Calculated properties

Crystal; Space group; Method; Result
VPBr; P6₃mc; PBE+D3(BJ); cell volume (6 atoms) 108.9 Å³
LaNiCdSi; Cmmm; SevenNet-0 (machine-learned potential); "cell volume V (16 atoms) 333.5 Å³; volume per atom 20.84 Å³"
ordered Sn₀.₃₁₂₅Ge₀.₂₅Si₀.₄₃₇₅; Pm; r2SCAN meta-GGA; "volume of the unit cell 400.1 Å³; number of atoms in the cell 16"
Ca3Ga2Sn2GeO12; I41/acd; HSE06 hybrid DFT; "unit cell volume 1986 Å³; number of formula units Z 8"